First-principles data

We ran HSE06+D3 on cubic zinc polonide (F-43m) and found that its calculated energy band gap is 0.62 eV.
We ran HSE06 + SOC on p-type conduction in WZ indium phosphide and found that its 600 K Seebeck coefficient when doped to 1e+18 carriers per cubic centimeter is 591 μV/K, its 600 K Seebeck coefficient when doped to 1e+19 carriers per cubic centimeter is 394 μV/K, its 600 K Seebeck coefficient when doped to 1e+20 carriers per cubic centimeter is 211 μV/K and its 600 K Seebeck coefficient when doped to 1e+21 carriers per cubic centimeter is 81 μV/K.
We ran r2SCAN on orthorhombic InGaS₃ (Cmc2₁) and found that its strong-absorption onset (α = 10 μm⁻¹) is 3.237 eV, its R(589 nm) is 21.67 %, its 589 nm refractive index is 2.742, its imaginary refractive index (589 nm) is 0.000, its 193 nm refractive index is 2.662 and its imaginary refractive index (193 nm) is 2.052.
When tetragonal ZrVO₄ (I4₁/a) is calculated with r²SCAN+U, the molecular-field ordering temperature is 21 K and the ΘCW is 21 K.
We ran r2SCAN on SrGeS2 (Pm) (remark: signs depend on the cell's orientation) and found that its ionic contribution to the clamped EO tensor element r62 is 31.2 pm/V, its ionic contribution to the clamped EO tensor element r11 is 4.02 pm/V, its ionic contribution to the clamped EO tensor element r42 is 5.00 pm/V, its ionic contribution to the clamped EO tensor element r21 is -1.15 pm/V, its ionic contribution to the clamped EO tensor element r31 is -1.20 pm/V and its ionic contribution to the clamped EO tensor element r51 is 0.44 pm/V.
When orthorhombic LaPS (Pnma) is calculated with r2SCAN, the La root mean square displacement (1D RMSD) at 298 K is 0.076 Å, the P root mean square displacement (1D RMSD) at 298 K is 0.092 Å and the S root mean square displacement (1D RMSD) at 298 K is 0.082 Å.
When orthorhombic Ba₂Zn₃Ga (Fmmm) is calculated with r2SCAN, the maximum ρλ over the transport axes is 23.7 ×10⁻¹⁶ Ω m².
We ran r²SCAN+rVV10 on trigonal Hg₃HfTe₂F₆ (P-3m1) and found that its V/N is 21.3 Å3/atom.
We ran r2SCAN on orthorhombic Sr₄Pd₃Sn (Pmm2) and found that its D(E) averaged from about 0.2 eV below to about 0.2 eV above EF is 0.518 states/eV per atom.
We ran r2SCAN on tetragonal sodium gallium hydride (I4₁/a) and found that its K0 is 19 GPa.
We ran HSE06 on V_{Be} in tetragonal Cd₃BeTe₄ (I-42m) (remark: further charges may be stable) and found that its (0/2+) level relative to the valence band maximum is 0.11 eV and its (0/2+) level's depth below the conduction band minimum is 1.96 eV.
When Ga2AlP3 (I-4m2) (+1.5% biaxial strain in the (001) plane, other dimensions held) is calculated with TM, the strain energy is 4.709 meV per atom and the mean in-plane stress σ∥ (positive = tensile) is 2.691 GPa.
We ran r²SCAN+rVV10 with HSE06 band edges on V₅Si₃(110) on top of Li₂Se(110) (remark: this method failed a lab check: a barrier's change between two metals on one substrate) and found that its φBn is 0.56 eV and its φBp is 3.12 eV.
When rhombohedral ScInS₂ (R-3m) is calculated with r2SCAN (remark: without LO-TO splitting), the highest phonon wavenumber at q = 0 (without LO–TO splitting) is 314 1/cm.
We ran r²SCAN+U on trigonal CrPaRuO₆ (P-31c) and found that its effective density of states in the valence band at 300 K is 8.5e+19 per cm³, its separation of the two highest valence bands in the VBM spin channel is 0.07 eV and its energy separation between the spin-up and spin-down valence-band maxima is 0.57 eV.
When Sr3YSe4 (Cmmm) is calculated with r²SCAN+rVV10, the maximum ρλ over the transport axes is 36.5 ×10⁻¹⁶ Ω m².
When rhombohedral Pu₃PO₃ (R-3) is calculated with r2SCAN, the Pu-site μ_spin magnitude (incl. SOC) is 4.08 μB, the P-site μ_spin magnitude (incl. SOC) is 0.15 μB and the net spin moment with SOC is 14.55 μB per formula unit.
We ran r2SCAN on BaPtGe3 (I4mm) and found that its pressure coefficient of the highest-frequency mode is 3.7 cm-1/GPa, its mode Grüneisen parameter γ(ω_max) is 1.48, its minimum mode Grüneisen parameter for frequencies at or above 50 cm-1 is 1.3 and its B is 84 GPa.
We ran r2SCAN on monoclinic Y₂Mn₄Co₃C₃ (C2/c) and found that its distance between the nearest manganese and carbon atoms is 1.94 Å, its distance between the nearest yttrium and carbon atoms is 2.37 Å and its Co–Co nearest-neighbor distance is 2.58 Å.
We ran r2SCAN on orthorhombic Sc₆NbAl₅ (Immm) and found that its avg. Bader charge (Sc) is 1.31 e, its avg. Bader charge (Nb) is -1.08 e and its avg. Bader charge (Al) is -1.36 e.
We ran r²SCAN+rVV10 shifted to the HSE06 gap on rhombohedral Tl₂BaS₂ (R-3m) and found that its ordinary index no at 589 nm (E ⊥ c) is 2.93 and its n (E ∥ c, λ = 589 nm) is 3.02.
When corundum-type titanium(III) oxide(0001) (Ti-terminated, with 3 O beneath) is calculated with r2SCAN, the Δz of surface Ti (positive away from the slab center) is -0.50 Å.
We ran TPSSh on hexagonal NaInSbH (P6₃mc) (with the lattice vectors of NaInAsH) and found that its calculated lowest direct band-gap energy E_dir is 2.196 eV.
When orthorhombic YW₃B₄ (Pmm2) is calculated with r2SCAN, the occupation n_4d per Y atom is 2.2, the centre of gravity of the occupied Y 4d states with respect to the Fermi energy is -2.66 eV, the occupation n_5d per W atom is 4.9, the centre of gravity of the occupied W 5d states with respect to the Fermi energy is -3.72 eV, the occupation n_2p per B atom is 2.5 and the centre of gravity of the occupied B 2p states with respect to the Fermi energy is -5.20 eV.